Simulation summary

Ru3Zr2Y (P4/mmm) | phonons alone in r²SCAN, at 300 K | electron MFP at 300 K (r²SCAN, incl. SOC correction if any) 34.5 nm | resistivity due to electron-phonon scattering at 300 K 4.53 μΩ·cm
NiZr6Sb2 (P-62m) | the Boltzmann equation for a metal (on r²SCAN's electron-phonon coupling, with PBEsol's spin-orbit correction) | electron MFP at 300 K (r²SCAN, incl. SOC correction if any) 3.6 nm | intrinsic (phonon-limited) resistivity ρe-ph at T = 300 K (r²SCAN plus SOC correction, if any) 56.00 μΩ·cm | r2SCAN resistivity of a square wire of width 8 nm at 300 K, including any spin-orbit correction 28.0 μΩ·cm | electron Drude lifetime τD at T = 300 K from r2SCAN, with spin–orbit correction if any 9.2 fs | ratio of the largest to the smallest principal resistivity 6.95 | phonon-limited resistivity along the most conductive direction at 300 K 24.03 μΩ·cm
Ni2ScGe (P6_3/mmc) | phonons alone in r²SCAN, at 300 K | electron MFP at 300 K (r²SCAN, incl. SOC correction if any) 8.3 nm | resistivity due to electron-phonon scattering at 300 K 15.19 μΩ·cm
Ti6Ga2H (Fm-3m) | phonons alone in r²SCAN, at 300 K | electron MFP at 300 K (r²SCAN, incl. SOC correction if any) 3.9 nm | resistivity due to electron-phonon scattering at 300 K 52.07 μΩ·cm